crystal; space group; system; method; remark; r2SCAN activation energy for H2 dissociation from the gas phase [eV]
GaOZr3; Cmcm; (130) facet; r2SCAN meta-GGA; on (130), with the saddle 0.39 eV below the gas; 0